Within r2SCAN+D3(BJ), SrSb$_{2}$Sc$_{2}$O$_{7}$ in R32 is found to have a min. optical phonon freq. at Γ (imag. as negative) of 32.85 cm^-1, a mean high-frequency relative permittivity of 3.475, an orientationally averaged refractive index in the long-wavelength limit of 1.864 and a birefringence (n$_{e}$ − n$_{o}$) of -0.115.

Within HISS, VCu3 in Pm-3m is found to have a min. optical phonon freq. at Γ (imag. as negative) of 147.6 cm^-1.

VWRhPt in Pmmm (sheared by +1.5% between the [100] and [001] axes) was studied in PET-OMat-S (machine-learned potential), where its min. optical phonon freq. at Γ (imag. as negative) equals 87.26 cm^-1.

Within r2SCAN+D3(BJ), Ge$_{4}$SF$_{6}$ in R3 (3 GPa) is found to have a min. optical phonon freq. at Γ (imag. as negative) of 73.03 cm^-1.

Cu$_{2}$Al in I4/mmm (at the lattice parameters of Au$_{2}$Al) was studied in SevenNet-0 (machine-learned potential), where its min. optical phonon freq. at Γ (imag. as negative) equals 70.36 cm^-1.

Within r2SCAN meta-GGA, Mg2Al3InO8 in Cm is found to have a min. optical phonon freq. at Γ (imag. as negative) of 49.38 cm^-1, a mean high-frequency relative permittivity of 3.379 and an orientationally averaged refractive index in the long-wavelength limit of 1.838.

Within HSE06 hybrid DFT, SrCaMgPAs in Cmc2$_{1}$ (1 GPa) is found to have a min. optical phonon freq. at Γ (imag. as negative) of 83.28 cm^-1.

Mg$_{3}$Al$_{2}$P$_{4}$ in C2/c was studied in PET-OMat-S (machine-learned potential), where its min. optical phonon freq. at Γ (imag. as negative) equals 70.51 cm^-1.